crystal & symmetry & method & magnetic moment per formula unit [μB] \\
\hline
Mg2Si5As8 & P-42m & DFT-r2SCAN & 0.00 \\
BaLuZn2Ge2 & P-3m1 & DFT-r2SCAN & 0.00 \\